DFT results

r2SCAN meta-GGA run on RbBe2F5 (space group P4132) finished: unit cell volume = 456.3 Å³, number of formula units Z = 4, volume per atom = 14.26 Å³
r2SCAN meta-GGA run on BaMgGe (space group P213) finished: unit cell volume (Z = 4) = 383.7 Å³
AM05 run on LiO (space group C2/m) finished: unit cell volume = 73.62 Å³, number of atoms in the cell = 8, volume per atom = 9.203 Å³
SevenNet-0 (machine-learned potential) run on HfZr2VN4 (space group Pmmm) finished: unit cell volume (Z = 1) = 91.41 Å³
HSE06 hybrid DFT run on ScLiTe2 (space group R3m) finished: unit cell volume (hexagonal axes) = 342.8 Å³, number of atoms in the cell = 12
SevenNet-l3i5 (machine-learned potential) run on Fe4Ni2GaPb (space group P-4m2) finished: unit cell volume (8 atoms) = 104.3 Å³
MACE-MPA-0+D3(BJ) (machine-learned potential) run on PInO3 (space group Cmc21) finished: unit cell volume (Z = 4) = 275.7 Å³
r2SCAN+D3(BJ) run on ZnGeN2 (space group R3m) finished: unit cell volume (hexagonal axes, 12 atoms) = 137.5 Å³
DFT (PBEsol) run on CuAu-type CuInSe2 finished: unit cell volume = 96.33 Å³, number of formula units Z = 1, volume per atom = 24.08 Å³
r2SCAN meta-GGA run on UPd5Al2 (space group I4/mmm) finished: unit cell volume (Z = 2) = 257.8 Å³
HSE06 hybrid DFT run on KTlCl2 (space group R-3m) finished: unit cell volume (hexagonal axes) = 399.5 Å³, number of formula units Z = 3
r2SCAN meta-GGA run on K2PtBr4 (space group P4/mmm) finished: unit cell volume = 237.8 Å³, number of formula units Z = 1, volume per atom = 33.96 Å³
EAM (force field) run on TaAu (space group P4/mmm) (remark: doubtful: it relaxed to a cell whose proportions differ from the given one's by over 8%) finished: unit cell volume (2 atoms) = 35.86 Å³
r2SCAN meta-GGA run on TaNbPd (space group P4/nmm) finished: unit cell volume (Z = 2) = 101.5 Å³
DFT-LDA run on chalcopyrite CuInS2 (space group I-42d) finished: unit cell volume = 321.8 Å³, number of formula units Z = 4
PET-OMAD-S (machine-learned potential) run on Ta2Ti2S6TeSe (space group Cm) finished: unit cell volume = 482.5 Å³, number of formula units Z = 2